DFT results

triclinic gadolinium bromotungstate (#2), at 300 K
functional: r2SCAN
wavenumber below which vibrational modes carry 90% of the heat current: 271 1/cm

monoclinic Rh3Pt6Zn2Cd (#12)
functional: MACE-MPA-0 (machine-learned potential)
transverse wave speed c_T in a polycrystalline solid: 2.231 km s⁻¹
θ_D from the mean sound velocity: 301.6 K

monoclinic Fe3Te3O9(TeO3) (#14)
functional: r²SCAN+U shifted to the HSE06 gap
refractive index n at 25° from [100] (λ = 589 nm): 2.25
n (λ = 589 nm, E at 43° to c): 2.39
refractive index for 589 nm light polarised parallel to the b-axis: 2.46

cubic thallium hexafluorogermanate (#225)
functional: r2SCAN
mean atomic volume: 17.2 Å^3/atom

monoclinic Pb4SSe2Te (#12), +0.75% biaxial strain in the (001) plane
functional: PET-OMAD-S (machine-learned potential)
mean atomic volume: 29.1 Å^3/atom

CaMgSn (Pnma), electrons
functional: HSE06 + SOC
(S²σ/τ)_max at T = 600 K subject to abs(S) ≥ 100 μV/K: 34 ×10¹⁰ W/(m K² s)

double perovskite Eu2MgIrO6
functional: r2SCAN
volume dependence of the magnetic moment, ∂ln m/∂ln V: 0.15
bulk modulus (K): 162 GPa

orthorhombic Rb2NaU2O7 (#63)
functional: r²SCAN+U
electric field gradient V_zz at Na: -0.056 ×10²¹ V/m²
asymmetry parameter of the electric field gradient at Na: 0.49
Na NQCC (absolute value): 0.142 MHz
highest NQR transition frequency for Na: 0.074 MHz